Calculated properties

r2SCAN with independent particles and HSE06's gap, at 589 nm gives Rb3MgH5 (space group I4/mcm) a birefringence at 589 nm (if below the direct band gap) of 0.012 and a refractive index n at 589 nm (below the direct band gap) of 1.67.